DFT results

HSE gives SrAg4Sb2 (R-3m) a unit cell volume (hexagonal axes) of 499.4 Å³, a number of formula units Z of 3 and a volume per atom of 23.78 Å³.

GGA-PBEsol predicts that VTl2Cl3F3 (Fmm2) has a unit cell volume (Z = 4) of 792.9 Å³ and a volume per atom of 22.02 Å³.

r2SCAN+rVV10 gives RuCd24Hg7Te32 (P-42m) a unit cell volume (Z = 1) of 2198 Å³.

r²SCAN predicts that Rh7Lu4Ge6 (Im-3m) has a unit cell volume (Z = 2) of 563.0 Å³.

GGA-PBEsol predicts that In2Ag2SeTe3 (C2) has a unit cell volume of 503.8 Å³ and a number of formula units Z of 2.

GGA-PBEsol gives Zr2CO (P4mm) a unit cell volume (Z = 3) of 146.9 Å³.

r²SCAN gives Os2Bi5O12 (C2/m) a unit cell volume (38 atoms) of 557.8 Å³.

r²SCAN predicts that GdPd2Cu3 (Imm2) has a unit cell volume (12 atoms) of 189.5 Å³ and a volume per atom of 15.79 Å³.

HSE gives GaLuRb2Br6 (R-3) a unit cell volume (hexagonal axes, Z = 3) of 1122 Å³.

GGA-PBEsol gives CdZn4Se5 (R3m) a unit cell volume (hexagonal axes, 30 atoms) of 706.2 Å³.

r²SCAN predicts that Bi2SnZn (P4/mmm) has a unit cell volume of 107.9 Å³ and a number of atoms in the cell of 4.

DFT-LDA gives Cd2MgTe3 (Cc) a unit cell volume of 801.8 Å³ and a number of atoms in the cell of 24.